DFT results

Q: What does DFT-r2SCAN give for Mg2InGa8 (space group P4/mmm, tetragonal)?
A: The unscreened Drude plasma energy is 7.83 eV, the minimum unscreened ħω_p over polarizations is 6.92 eV, the lowest plasmon energy is 13.25 eV, the plasmonic quality factor −ε_1/ε_2 at 633 nm is 1.4, the α_s (opaque sample) is 15 % and the light transmittance τ_v of a 10 nm layer is 10 %.

Q: What does DFT-r2SCAN give for MgNiGe (space group Pnma, orthorhombic)?
A: The unscreened Drude plasma energy is 4.61 eV, the minimum unscreened ħω_p over polarizations is 3.52 eV, the lowest plasmon energy is 16.74 eV, the plasmonic quality factor −ε_1/ε_2 at 633 nm is 0.41, the α_s (opaque sample) is 39 % and the light transmittance τ_v of a 10 nm layer is 35 %.

Task: estimate the DFT-r2SCAN result for Y3Pd2Ga4 (space group C2/m, monoclinic).
Answer: unscreened Drude plasma energy 3.63 eV, minimum unscreened ħω_p over polarizations 2.79 eV, lowest plasmon energy 13.91 eV, plasmonic quality factor −ε_1/ε_2 at 633 nm 0.47, α_s (opaque sample) 43 % and light transmittance τ_v of a 10 nm layer 39 %

Q: What does DFT-r2SCAN give for C15 GdMg2?
A: The unscreened Drude plasma energy is 2.51 eV, the lowest plasmon energy is 11.45 eV, the plasmonic quality factor −ε_1/ε_2 at 633 nm is 0.58, the α_s (opaque sample) is 38 %, the light transmittance τ_v of a 10 nm layer is 35 % and the average interband contribution to Im(ε) in the 800–2500 nm range is 42.

Q: What does DFT-r2SCAN give for LaY2Ni4Al2 (space group C2/m, monoclinic)?
A: The unscreened Drude plasma energy is 3.21 eV, the minimum unscreened ħω_p over polarizations is 2.34 eV, the lowest plasmon energy is 13.04 eV, the plasmonic quality factor −ε_1/ε_2 at 633 nm is 0.27, the α_s (opaque sample) is 39 % and the light transmittance τ_v of a 10 nm layer is 28 %.

Task: estimate the DFT-r2SCAN result for CeCo2Ge2 (space group I4/mmm, tetragonal).
Answer: unscreened Drude plasma energy 3.66 eV, minimum unscreened ħω_p over polarizations 3.42 eV, lowest plasmon energy 15.91 eV, α_s (opaque sample) 49 %, light transmittance τ_v of a 10 nm layer 37 % and width of the photon-energy range with hyperbolic dispersion 0.00 eV

Task: estimate the DFT-r2SCAN result for PaCoAu (space group Cmcm, orthorhombic).
Answer: unscreened Drude plasma energy 4.05 eV, minimum unscreened ħω_p over polarizations 1.91 eV, lowest plasmon energy 13.13 eV, α_s (opaque sample) 43 %, light transmittance τ_v of a 10 nm layer 18 % and width of the photon-energy range with hyperbolic dispersion 0.00 eV

Task: estimate the DFT-r2SCAN result for Cu8Zn2Si (space group C2/m, monoclinic).
Answer: unscreened Drude plasma energy 7.39 eV, minimum unscreened ħω_p over polarizations 6.94 eV, lowest plasmon energy 13.91 eV, plasmonic quality factor −ε_1/ε_2 at 633 nm 2.4, α_s (opaque sample) 21 % and light transmittance τ_v of a 10 nm layer 45 %

Task: estimate the DFT-r2SCAN result for MgRh2Al2 (space group P4/mbm, tetragonal).
Answer: unscreened Drude plasma energy 5.27 eV, minimum unscreened ħω_p over polarizations 4.35 eV, lowest plasmon energy 16.26 eV, plasmonic quality factor −ε_1/ε_2 at 633 nm 0.58, α_s (opaque sample) 41 % and light transmittance τ_v of a 10 nm layer 38 %

Q: What does DFT-r2SCAN give for YHf2Ir3 (space group P4/mmm)?
A: The unscreened Drude plasma energy is 3.66 eV, the minimum unscreened ħω_p over polarizations is 3.04 eV, the lowest plasmon energy is 13.66 eV, the plasmonic quality factor −ε_1/ε_2 at 633 nm is 0.12, the α_s (opaque sample) is 44 % and the light transmittance τ_v of a 10 nm layer is 30 %.

Task: estimate the DFT-r2SCAN result for CaRuBN (space group P4/nmm).
Answer: unscreened Drude plasma energy 5.23 eV, minimum unscreened ħω_p over polarizations 0.91 eV, lowest plasmon energy 12.49 eV, plasmonic quality factor −ε_1/ε_2 at 633 nm 0.10 and α_s (opaque sample) 39 %

Q: What does DFT-r2SCAN give for Cu2AuGaSe4 (space group I-42m, tetragonal)?
A: The unscreened Drude plasma energy is 3.26 eV, the lowest plasmon energy is 1.91 eV, the width of the transparency window above the plasmon is 0.49 eV, the α_s (opaque sample) is 55 %, the light transmittance τ_v of a 10 nm layer is 89 % and the width of the photon-energy range with hyperbolic dispersion is 0.00 eV.

Task: estimate the DFT-r2SCAN result for LaNi2Ge (space group R-3m).
Answer: unscreened Drude plasma energy 4.89 eV, minimum unscreened ħω_p over polarizations 3.11 eV, lowest plasmon energy 12.93 eV, plasmonic quality factor −ε_1/ε_2 at 633 nm 0.36, α_s (opaque sample) 41 % and light transmittance τ_v of a 10 nm layer 34 %

Task: estimate the DFT-r2SCAN result for ScZr2SnC (space group P4/mmm).
Answer: unscreened Drude plasma energy 3.58 eV, minimum unscreened ħω_p over polarizations 3.47 eV, lowest plasmon energy 16.72 eV, α_s (opaque sample) 51 %, light transmittance τ_v of a 10 nm layer 29 % and width of the photon-energy range with hyperbolic dispersion 0.00 eV

Q: What does DFT-r2SCAN give for HfCo4In (space group F-43m, cubic)?
A: The unscreened Drude plasma energy is 3.20 eV, the lowest plasmon energy is 15.86 eV, the plasmonic quality factor −ε_1/ε_2 at 633 nm is 0.08, the α_s (opaque sample) is 40 %, the light transmittance τ_v of a 10 nm layer is 18 % and the average interband contribution to Im(ε) in the 800–2500 nm range is 41.

Task: estimate the DFT-r2SCAN result for Y2MgRu (space group P4/mmm).
Answer: unscreened Drude plasma energy 3.71 eV, minimum unscreened ħω_p over polarizations 3.32 eV, lowest plasmon energy 11.15 eV, α_s (opaque sample) 43 %, light transmittance τ_v of a 10 nm layer 24 % and width of the photon-energy range with hyperbolic dispersion 0.00 eV